Computed values

V₂GaC (R3m) by PET-OMat-S (machine-learned potential) -> unit cell volume (hexagonal axes) 144.0 Å³, number of atoms in the cell 12
SrMgTiPt₂ (I-4m2) by SevenNet-l3i5 (machine-learned potential) -> unit cell volume 214.6 Å³, number of atoms in the cell 10
CdMnIn₄Se₈ (P-4) by r²SCAN+rVV10 -> unit cell volume (Z = 1) 393.5 Å³
HfTaN₂ (P-6m2) by PET-OMAD-S (machine-learned potential) -> unit cell volume (4 atoms) 43.41 Å³
SrAu₄Sb₄ (I4/m) by PET-OMAD-S (machine-learned potential) -> unit cell volume 444.4 Å³, number of atoms in the cell 18, volume per atom 24.69 Å³
Si2O3ClF (P3) by optB86b-vdW -> unit cell volume (Z = 1) 133.1 Å³
LaIr5Al2 (I4/mmm) by DFT-HSE06 -> unit cell volume (Z = 2) 247.2 Å³
NaCaLaH₆ (P3) by DFT-r2SCAN -> unit cell volume 114.1 Å³, number of atoms in the cell 9
C14 TaCo₂ (P6₃/mmc) by DFT-PBEsol -> unit cell volume 147.2 Å³, number of atoms in the cell 12, volume per atom 12.27 Å³
Ni₂CuAl₃ (Cmmm) by DFT-PBE -> unit cell volume (Z = 2) 150.0 Å³, volume per atom 12.50 Å³
TmCoSn (Pnma) by DFT-PBE -> unit cell volume (12 atoms) 238.0 Å³
GaAlP₂ (P3m1) by DFT-PBEsol -> unit cell volume 81.18 Å³, number of atoms in the cell 4
Ni₈GeSi₇ (Cm) by GFN1-xTB (tight binding) (remark: doubtful: it relaxed to a cell whose proportions differ from the given one's by over 8%) -> unit cell volume 444.9 Å³, number of atoms in the cell 32
calcite-type FeBO₃ (R-3c) by DFT-r2SCAN -> unit cell volume (hexagonal axes, Z = 6) 268.2 Å³, volume per atom 8.940 Å³
CoBiTe (Pmn2₁) by SevenNet-0 (machine-learned potential) (remark: doubtful: it relaxed to a cell whose proportions differ from the given one's by over 8%) -> unit cell volume 135.6 Å³, number of formula units Z 2
LiNbO3-type LiTaO₃ by AM05 -> unit cell volume (hexagonal axes) 319.0 Å³, number of atoms in the cell 30, volume per atom 10.63 Å³